Computed values

Gd2Sn2O7 (110) [Fd-3m] covered by HfO2 (001) [P4_2/nmc] was studied in r²SCAN+rVV10 with HSE06 band edges (remark: 4f levels left out), where its barrier height for holes going from HfO2 to Gd2Sn2O7 equals -0.26 eV and its barrier height for electrons going from Gd2Sn2O7 to HfO2 equals 1.49 eV.
HfO2 (110) [Pca2_1] covered by BaTiO3 (110) [P4mm] was studied in r²SCAN+rVV10 with HSE06 band edges, where its barrier height for holes going from BaTiO3 to HfO2 equals 0.210 eV and its barrier height for electrons going from HfO2 to BaTiO3 equals -2.55 eV.
I4/mmm Ba2ZrS4(110) on I-42d CuInS2(101) was studied in r²SCAN+rVV10 with HSE06 band edges, where its barrier height for holes going from Ba2ZrS4 to CuInS2 equals -0.630 eV and its barrier height for electrons going from CuInS2 to Ba2ZrS4 equals -0.457 eV.
Mg2Ge (111) [Fm-3m] covered by CaGa4O7 (20-1) [C2/c] was studied in r²SCAN+rVV10 with HSE06 band edges, where its barrier height for holes going from CaGa4O7 to Mg2Ge equals -3.91 eV and its barrier height for electrons going from Mg2Ge to CaGa4O7 equals 0.15 eV.
Within r²SCAN+rVV10 with HSE06 band edges, P6322 SrTa4O11(11-20) on R-3m KPrO2(0001) (remark: 4f levels left out) is found to have a barrier height for holes going from SrTa4O11 to KPrO2 of -1.23 eV and a barrier height for electrons going from KPrO2 to SrTa4O11 of -1.34 eV.
KBiS2 (11-20) [R-3m] covered by YN (100) [Fm-3m] was studied in r²SCAN+rVV10 with HSE06 band edges, where its barrier height for holes going from YN to KBiS2 equals 1.19 eV.
Within r²SCAN+rVV10 with HSE06 band edges, Sb2S3 (100) [Pnma] covered by CaF2 (110) [Fm-3m] is found to have a barrier height for holes going from CaF2 to Sb2S3 of -3.60 eV and a barrier height for electrons going from Sb2S3 to CaF2 of 4.11 eV.
R-3m Al4C3(0001) on Pnma Ca2Si(100) was studied in r²SCAN+rVV10 with HSE06 band edges, where its barrier height for holes going from Al4C3 to Ca2Si equals -1.75 eV and its barrier height for electrons going from Ca2Si to Al4C3 equals -0.279 eV.
Within r²SCAN+rVV10 with HSE06 band edges, Fddd Sc2S3(001) on Fm-3m Ar(110) is found to have a barrier height for holes going from Sc2S3 to Ar of 5.63 eV and a barrier height for electrons going from Ar to Sc2S3 of -2.85 eV.
Within r²SCAN+rVV10 with HSE06 band edges, F-43m ZnTe(100) on P-4m2 InGaAs2(001) [zincblende (100)], fit 4 (remark: not checked against measurements) is found to have a barrier height for holes going from ZnTe to InGaAs2 of 0.02 eV and a barrier height for electrons going from InGaAs2 to ZnTe of 1.50 eV.
Within r²SCAN+rVV10 with HSE06 band edges, P63/mmc MoS2(0001) on C2/m BiS2(110) is found to have a barrier height for holes going from MoS2 to BiS2 of -0.26 eV.
SrBiO3 (010) [P2_1/c] covered by Pb2ZrTiO6 (100) [I4mm] [perovskite (110)] was studied in r²SCAN+rVV10 with HSE06 band edges, where its barrier height for holes going from Pb2ZrTiO6 to SrBiO3 equals -0.77 eV.